r2SCAN+rVV10 with HSE06 band edges gives P4/mbm Mo3B2(100) on Pbcn Rh2S3(100) (remark: this method failed a lab check: a barrier's change between two metals on one substrate) a barrier height ΦBn of 0.46 eV and a barrier height ΦBp of 0.68 eV.
r2SCAN+rVV10 with HSE06 band edges gives C2/m CuAl(001) on Fd-3m Si(100) (remark: this method failed a lab check: a barrier's change between two metals on one substrate) a barrier height ΦBn of 0.437 eV and a barrier height ΦBp of 0.679 eV.
r2SCAN+rVV10 with HSE06 band edges predicts that a film of ScAs(100) [Fm-3m] on MgO(100) [Fm-3m] (remark: this method failed a lab check: a barrier's change between two metals on one substrate) has a barrier height ΦBn of 3.68 eV and a barrier height ΦBp of 3.01 eV.
r2SCAN with hybrid band edges predicts that amorphous B0.6Y0.4O0.91N0.39 on 4H-SiC (remark: a learned potential made the glass; this method failed a lab check: barrier for electrons) has a conduction band offset (B0.6Y0.4O0.91N0.39 relative to 4H-SiC) of 1.042 eV.
r2SCAN with HSE06 band edges gives the NbIr3/AlGaN2(0001) metal-semiconductor junction (remark: this method failed its lab check) a barrier height ΦBn of 2.37 eV and a barrier height ΦBp of 1.81 eV.
r2SCAN+rVV10 with HSE06 band edges gives a film of CuAl2(211) [I4/mcm] on CaF2(111) [Fm-3m] (remark: this method failed a lab check: a barrier's change between two metals on one substrate) a barrier height ΦBn of 2.61 eV and a barrier height ΦBp of 6.88 eV.
r2SCAN+rVV10 with HSE06 band edges gives a film of Cu2GeTe3(010) [Imm2] on BaAgP(10-12) [P63/mmc] (remark: this method failed a lab check: a barrier's change between two metals on one substrate) a barrier height ΦBn of 0.67 eV and a barrier height ΦBp of 0.07 eV.
r2SCAN with HSE06 band edges predicts that the BaSi/Si(001) metal-semiconductor junction, with interfacial B (remark: this method failed its lab check) has a barrier height ΦBn of 0.68 eV and a barrier height ΦBp of 0.44 eV.